Simulation summary

DFT-PBEsol predicts that Ca2MgS3 (Immm) has a volume of the conventional unit cell of 248.9 Å³, a number of atoms in the cell of 12 and a volume per atom of 20.74 Å³.